DFT-PBEsol predicts that Fe at the vanadium position in CV2 (space group P-3m1, No. 164) (1 in 18) has a substitutional energy of 0.9 eV. DFT-r2SCAN predicts that Gd at the Nb position in A15 Nb3Ge (1 in 24) has a substitutional energy of 1.4 eV. DFT-r2SCAN predicts that Pt at the Te position in beta-GaTe (1 in 16) (remark: doubtful: it includes the strain energy of another functional's geometry) has a substitutional energy of 1.5 eV. DFT-PBEsol gives Ru at the Zn position in stannite-type Cu2ZnSiTe4 (1 in 5) (remark: doubtful) a substitutional energy of 2.2 eV.